{"compound": "Cs2Pt3Se2Te2", "space_group": "R3m, No. 160", "method": "DFT (PBE)", "volume of the unit cell (hexagonal axes, Z = 3) [Å³]": 958.8}
{"compound": "CoNiAl2", "space_group": "P21", "method": "EAM (force field)", "volume of the unit cell (Z = 2) [Å³]": 93.68, "volume per atom [Å³]": 11.71}